Simulation summary

According to DFT-PBE, cubic lanthana (Ia-3, no. 206) has a cell volume V (80 atoms) of 1491 Å³.